Computed values

At the DFT (PBE) level, FeSb (P63/mmc) (remark: doubtful) shows a unit cell volume of 68.40 Å³ and a number of atoms in the cell of 4. At the r2SCAN+rVV10 level, C10H10Cl6OZr (P-1, #2) shows a unit cell volume (Z = 2) of 770.0 Å³. At the DFT (PBEsol) level, La3ScO6 (R-3, #148) shows a unit cell volume (hexagonal axes, 60 atoms) of 970.1 Å³ and a volume per atom of 16.17 Å³. According to PET-MAD-S 1.6 (machine-learned potential), Mg4Se3Te (P3m1) has a volume of the conventional unit cell (8 atoms) of 224.8 Å³ and a volume per atom of 28.09 Å³. At the r2SCAN meta-GGA level, K2Ti2S5 (C2/c, #15) shows a unit cell volume (36 atoms) of 874.4 Å³ and a volume per atom of 24.29 Å³. According to DFT (PBE), Ga2AlN3 (Cm, #8) has a volume of the unit cell of 273.2 Å³, a number of atoms in the cell of 24 and a volume per atom of 11.38 Å³. At the DFT (PBEsol) level, lanthanum oxyselenide (La2O2Se) (P-3m1, #164) shows a unit-cell volume of 100.5 Å³ and a number of formula units Z of 1. At the DFT (PBEsol) level, In2GaAlO6 (R3, #146) shows a volume of the unit cell (hexagonal axes) of 326.1 Å³ and a number of formula units Z of 3. At the r2SCAN meta-GGA level, In4BP5 (R3m, #160) shows a unit cell volume (hexagonal axes, Z = 3) of 691.3 Å³. At the r2SCAN+rVV10 level, C6H13HgNO2Se (P2_1, #4) shows a conventional cell volume (Z = 2) of 493.4 Å³ and a volume per atom of 10.28 Å³. According to r2SCAN+U+rVV10, InTiVCl6 (C2/c) has a cell volume of 969.5 Å³ and a number of atoms in the cell of 36. According to DFT-LDA, Ga4NPSbAs (I-4) has a volume of the conventional unit cell of 305.8 Å³ and a number of formula units Z of 2. According to r2SCAN meta-GGA, Eu2Hf2O5S2 (I4/mmm, #139) has a unit cell volume (Z = 2) of 374.2 Å³. According to r2SCAN meta-GGA, TaWN2 (Pmm2, #25) has a conventional cell volume (4 atoms) of 42.08 Å³ and a volume per atom of 10.52 Å³. According to DFT-LDA, alpha-TiPd has a cell volume of 58.61 Å³ and a number of atoms in the cell of 4. At the r2SCAN+D4 level, BiCl3 (Pnma) shows a volume of the unit cell of 484.0 Å³ and a number of formula units Z of 4. According to MACE-MPA-0 (machine-learned potential), Cu4CoSi2S7 (C2, #5) (remark: not the ground state) has a cell volume V of 497.0 Å³ and a number of atoms in the cell of 28. At the r2SCAN+SOC level, LaLuSbTe (R3m, #160) shows a unit cell volume (hexagonal axes) of 373.2 Å³ and a number of formula units Z of 3. At the r2SCAN meta-GGA level, BaPdAl (Pbcm, #57) shows a unit cell volume (Z = 4) of 301.3 Å³. At the r2SCAN+rVV10 level, Cs2MnAt4 (I-42m, #121) shows a cell volume V (Z = 2) of 683.8 Å³ and a volume per atom of 48.84 Å³. According to r2SCAN+rVV10, Rb2AuScI6 (Fm-3m, #225) has a cell volume of 1585 Å³, a number of atoms in the cell of 40 and a volume per atom of 39.63 Å³. According to DFT (PBEsol), CaYPtGa (Amm2, #38) has a unit cell volume of 183.1 Å³ and a number of formula units Z of 2. According to MACE-MPA-0 (machine-learned potential), Ca2LaTaO6 (R-3, #148) has a volume of the conventional unit cell (hexagonal axes) of 444.3 Å³ and a number of formula units Z of 3. According to r2SCAN meta-GGA, Cd7Sn3 (C2/m) has a unit cell volume (Z = 2) of 473.3 Å³. At the r2SCAN meta-GGA level, L12 NiAu3 (Pm-3m, #221) shows a volume of the unit cell of 63.12 Å³, a number of formula units Z of 1 and a volume per atom of 15.78 Å³. According to r2SCAN+rVV10, Cu2MoBr6 (R-3) has a conventional cell volume (hexagonal axes, Z = 3) of 687.6 Å³ and a volume per atom of 25.47 Å³. According to r2SCAN meta-GGA, LiSr2Zn2GaN4 (C2/m, #12) has a conventional cell volume of 526.4 Å³, a number of atoms in the cell of 40 and a volume per atom of 13.16 Å³. According to DFT-LDA, AlInB2N4 (Cm, #8) has a unit cell volume of 157.6 Å³ and a number of formula units Z of 2. According to OFR2, Sr2LuBiO6 (Fm-3m, #225) has a unit cell volume of 593.9 Å³ and a number of atoms in the cell of 40. At the MS-PBEl level, RbCdTlCl6 (P312) shows a volume of the unit cell (9 atoms) of 312.6 Å³ and a volume per atom of 34.74 Å³. At the DFT (PBE) level, YGe2NbO8 (I-4, #82) shows a cell volume V of 264.3 Å³ and a number of atoms in the cell of 24. At the r2SCAN meta-GGA level, Pd2PtB (C2/c, #15) shows a unit cell volume of 213.4 Å³ and a number of atoms in the cell of 16.